DFT results

formula, symmetry, method, result
monoclinic Al2MgCaSi2N6, "Pc, No. 7", DFT (r2SCAN), unit cell volume (24 atoms) 267.4 Å³; volume per atom 11.14 Å³
monoclinic Ca2Pd2Au intermetallic, "C2/c, No. 15", DFT (r2SCAN), unit cell volume (20 atoms) 425.6 Å³; volume per atom 21.28 Å³
cubic RuWMo2 intermetallic, "Fm-3m, No. 225", DFT-PBE, unit cell volume 248.9 Å³; number of formula units Z 4
MoFeCuIn, P4mm, DFT-PBEsol, unit cell volume (4 atoms) 58.24 Å³; volume per atom 14.56 Å³